Simulation summary

Compound & Space group & Functional & Result \\
\hline
HfAl4C4 & P-3m1 & DFT-r2SCAN & volume of the unit cell (9 atoms) 105.1 Å³ \\
cesium oxide (Cs2O) & R-3m & DFT-PBE & volume of the unit cell (hexagonal axes, Z = 3) 356.9 Å³ \\
Bi3Se4 & R-3m & r²SCAN+rVV10 & volume of the unit cell (hexagonal axes, 21 atoms) 610.9 Å³; volume per atom 29.09 Å³ \\
KCu2TaSe4 & Ama2 & DFT-r2SCAN & volume of the unit cell 840.3 Å³; number of formula units Z 4 \\
GeSi7C2 & R3m & DFT-HSE06 & volume of the unit cell (hexagonal axes, 30 atoms) 489.0 Å³; volume per atom 16.30 Å³ \\
Sc2TiO3 & P-3m1 & DFT-r2SCAN & volume of the unit cell 63.69 Å³; number of atoms in the cell 6; volume per atom 10.62 Å³ \\
TaRu2Cu & I-4m2 & MACE-MPA-0 (machine-learned potential) & volume of the unit cell 114.7 Å³; number of formula units Z 2 \\
LaHo3(OH)12 & P-6 & DFT-r2SCAN & volume of the unit cell (Z = 1) 248.4 Å³ \\